Simulation summary

Y$_3$Si$_5$(0001)/Si(111) contact with Bi dopant atoms on interfacial Si sites, 1.3×10¹⁴/cm² by DFT-r2SCAN (remark: the Fermi level reaches a band edge; a lone dopant may differ; an idealized interface; this method failed its lab check) -> n-type SBH modulation by the interfacial dopant, relative to the undoped contact -0.07 eV
Sb in place of Si at the interface of C54-TiSi2(010) on Si(001), 1.35×10¹⁴ per cm² by DFT-HSE06 (remark: an idealized interface; the same calculation in r2SCAN failed its lab check) -> n-type SBH modulation by the interfacial dopant, relative to the undoped contact -0.12 eV
NiSi(001)/Si(001), F interstitial at the interface, 1.12×10¹⁴/cm² by DFT-r2SCAN (remark: another sort of site lies lower; a nearly equal site gives another shift; an idealized interface; this method failed its lab check) -> n-type SBH modulation by the interfacial dopant, relative to the undoped contact 0.03 eV
Pt substituting for Ni at the NiGe(212)/Ge(001) interface, 0.78×10¹⁴/cm² by DFT-r2SCAN (remark: the Fermi level reaches a band edge; an idealized interface; this method failed its lab check) -> n-type SBH modulation by the interfacial dopant, relative to the undoped contact -0.01 eV